DFT results

[LDA] CaMg (Cmmm): cell volume per atom = 28.7 Å^3/atom
[r²SCAN] Ba2Pd4InSn (P-3m1): Fermi-level DOS including spin-orbit effects = 0.46 per eV per atom
[AM05+SOC] Fe3 Ga1 Sn2 (P6/mmm, no. 191) (remark: not the ground state): magnetic moment = 0.86 μB per atom
[HSE06 with spin–orbit coupling] Lu1 O4 Y1 (Cm, no. 8), conduction electrons: maximum S²σ/τ at 300 K = 32 ×10¹⁰ W/(m K² s)
[r²SCAN] paracelsian (barium aluminum silicate): specific heat at constant volume at 298 K = 0.557 J/g·K
[r²SCAN] Ni1 P1 Se1 (Pmn21, no. 31): 3p-projected local density of states at the Fermi level per eV per phosphorus atom = 0.37, 3d-projected local density of states at the Fermi level per eV per nickel atom = 0.85, 4p-projected local density of states at the Fermi level per eV per selenium atom = 0.37
[r²SCAN] Ca3 P2 Zn4 (P-62m, no. 189): real part of the dielectric constant at a wavelength of 633 nm = 11, ε″(633 nm) = 15
[HSE] Pt3 S4 (R-3m, no. 166): calculated energy gap = 0.00 eV
[r2SCAN+rVV10] As1 Se1 Si1 (Pnna, no. 52): average atomic basin volume of silicon from Bader analysis = 11.8 Å³, average atomic basin volume of arsenic from Bader analysis = 27.8 Å³, average atomic basin volume of selenium from Bader analysis = 34.1 Å³
[r2SCAN+U] F4 Mn1 Tl2 (I4/mmm, no. 139): mean atomic spin moment of manganese including its induced spin density = 5 μB
[r²SCAN] Ca1 Ge2 Mn3 (P63/mmc, no. 194): Mn–Ge nearest-neighbor distance = 2.53 Å, shortest Mn–Mn distance = 2.68 Å, Ca–Ge nearest-neighbor distance = 3.12 Å
[r²SCAN] Hf1 Pt12 Sn3 (P4/mmm, no. 123): EFG asymmetry (Hf) = 0.00
[PET-OMat-S (machine-learned potential)] LaRuSi3 (I4mm): formation energy per atom = -0.70 eV per atom
[HSE] AlSiS (R-3m): calculated bandgap in the monolayer limit = 1.64 eV
[r²SCAN] K3O(NO2) (I4cm): vibrational free energy at 50 K = 51 meV per atom, vibrational free energy at 100 K = 46 meV per atom, vibrational free energy at 200 K = 26 meV per atom, vibrational free energy at 298 K = -3 meV per atom, vibrational free energy at 600 K = -133 meV per atom, vibrational free energy at 1000 K = -361 meV per atom
[r²SCAN] Cs1 Na2 Nb1 O4 (I-42m, no. 121): average atomic basin volume of cesium from Bader analysis = 33.2 Å³, average atomic basin volume of sodium from Bader analysis = 9.6 Å³, average atomic basin volume of niobium from Bader analysis = 11.9 Å³, average atomic basin volume of oxygen from Bader analysis = 19.8 Å³
[r²SCAN] B2 Ca2 Ge1 O7 (P-421m, no. 113): O 2p electron count per atom (filled states) = 5.1, band center ε_2p − E_VBM of occupied O states = -2.56 eV
[r2SCAN+rVV10] Ba4Te3Se (Cmmm): calculated Eg^dir = 1.92 eV, calculated energy gap including spin-orbit interaction = 1.68 eV
[r2SCAN+rVV10] Br1 Cl1 Pu1 (P3m1, no. 156): main component Vzz of the EFG tensor at Br = 3.70 ×10²¹ V/m², EFG asymmetry (Br) = 0.00, magnitude of e²qQ/h at the Br site = 27.6 MHz, frequency of the uppermost Br NQR line = 13.8 MHz, main component Vzz of the EFG tensor at Cl = 0.41 ×10²¹ V/m², EFG asymmetry (Cl) = 0.00
[r2SCAN+rVV10] Al1 Ba3 P3 (Cmce, no. 64): specific heat at constant volume at 298 K = 0.306 J/g·K
[r²SCAN] In1 Ir1 (C2/m, no. 12): calculated energy gap including spin-orbit interaction = 0.00 eV
[r²SCAN] YMgIn (P63/mmc): average atomic basin volume of yttrium from Bader analysis = 18.5 Å³, average atomic basin volume of magnesium from Bader analysis = 10.5 Å³, average atomic basin volume of indium from Bader analysis = 45.9 Å³
[SevenNet-l3i5 (machine-learned potential)] CaPdSn (P4/nmm): bulk modulus K = 40 GPa
[LDA] Mo1 Nb7 (P4/mmm, no. 123): cell volume per atom = 16.8 Å^3/atom